Calculated properties

Task: estimate the r²SCAN result for YNiSb in F-43m, No. 216 (remark: signs depend on the cell's orientation).
Answer: d14 (SHG) -198 pm/V

Q: What does r²SCAN give for Zn3BeS4 in I-42m (remark: signs depend on the cell's orientation)?
A: The d14 (SHG) is -7.47 pm/V.

Q: What does r²SCAN give for BaSrZn2O2Te2 in P3m1, No. 156 (remark: signs depend on the cell's orientation)?
A: The d33 (SHG) is 6.92 pm/V, the d22 (SHG) is -1.86 pm/V and the d31 (SHG) is 0.68 pm/V.

Q: What does r²SCAN give for Si2Te3S in Cm, No. 8 (remark: signs depend on the cell's orientation)?
A: The d11 (SHG) is -15.8 pm/V, the d33 (SHG) is 6.89 pm/V, the d32 (SHG) is 6.52 pm/V, the d12 (SHG) is 5.66 pm/V, the d13 (SHG) is -5.19 pm/V and the d31 (SHG) is 0.24 pm/V.